{"formula": "AuCu4In", "sg": "F-43m", "xc": "PBEsol", "volume of the unit cell (Z = 4) [Å³]": 331.4}
{"formula": "SrCaTi2O6", "sg": "I-42m", "xc": "PBEsol", "volume of the unit cell (20 atoms) [Å³]": 228.3}
{"formula": "Ti4TaC5", "sg": "I4/m", "xc": "BEEF-vdW", "volume of the unit cell (20 atoms) [Å³]": 208.3}
{"formula": "Ag8Zn2Ga", "sg": "C2/m", "xc": "r2SCAN", "volume of the unit cell (22 atoms) [Å³]": 364.1}
{"formula": "HgSi18C18", "sg": "P-3m1", "xc": "r2SCAN", "volume of the unit cell [Å³]": 397.4, "number of formula units Z": 1}
{"formula": "GeSc2Te4", "sg": "I-4m2", "xc": "MACE-MPA-0 (machine-learned potential)", "volume of the unit cell [Å³]": 414.7, "number of formula units Z": 2}
{"formula": "trilithium nitride", "sg": "Pm-3n", "xc": "r2SCAN", "volume of the unit cell [Å³]": 62.80, "number of atoms in the cell": 8}
{"formula": "NaPtPS4", "sg": "I4/mcm", "xc": "r2SCAN+D3(BJ)-ATM", "volume of the unit cell [Å³]": 642.6, "number of atoms in the cell": 28}
{"formula": "La2RhPdB2N2", "sg": "P-4m2", "xc": "PBEsol", "volume of the unit cell (Z = 1) [Å³]": 110.7, "volume per atom [Å³]": 13.84}
{"formula": "Al3GaN2As2", "sg": "Fmm2", "xc": "revPBE+D3(BJ)", "volume of the unit cell [Å³]": 497.5, "number of atoms in the cell": 32, "volume per atom [Å³]": 15.55}
{"formula": "Na4CrSO8", "sg": "Amm2", "xc": "PBEsol", "volume of the unit cell [Å³]": 366.4, "number of formula units Z": 2}
{"formula": "BaSrCuSb2", "sg": "Cmc2_1", "xc": "HISS", "volume of the unit cell (Z = 4) [Å³]": 663.7, "volume per atom [Å³]": 33.18}
{"formula": "La3CuPbSe7", "sg": "P63", "xc": "r2SCAN", "volume of the unit cell (Z = 2) [Å³]": 647.1}
{"formula": "SiGe5O12", "sg": "Cm", "xc": "PET-MAD-S 1.6 (machine-learned potential)", "volume of the unit cell [Å³]": 517.9, "number of atoms in the cell": 36}
{"formula": "NiGeO2", "sg": "P4/nmm", "xc": "rev-vdW-DF2", "volume of the unit cell (8 atoms) [Å³]": 101.9}
{"formula": "Cs2Sn2O3", "sg": "R-3m", "xc": "r2SCAN+rVV10", "volume of the unit cell (hexagonal axes) [Å³]": 532.4, "number of atoms in the cell": 21, "volume per atom [Å³]": 25.35}